## Hf2FeCoIr2Al2 in P-4m2
r²SCAN+SOC results
MCA constant: 0.81 MJ/m³
magnetocrystalline energy: 0.59 meV per magnetic atom

## lithium platinum silicide (Li2PtSi3) in No. 194
r²SCAN results
DOS at EF with SOC: 0.04 per eV per atom
E_coh with spin-orbit coupling: 4.23 eV atom⁻¹

## perovskite YGaO3 in Pnma, Si on Ga's site, in the growth that favours it most
r²SCAN with HSE06 band edges results
energy of defect formation with the Fermi level at the gap centre: 0.38 eV

## Mg-Pt-Au-In compound MgPtAuIn in No. 99
r²SCAN results
Pt-5d N(EF) per eV per Pt atom: 0.24
Au-5d N(EF) per eV per Au atom: 0.064
In-5s N(EF) per eV per In atom: 0.11
In-5p N(EF) per eV per In atom: 0.30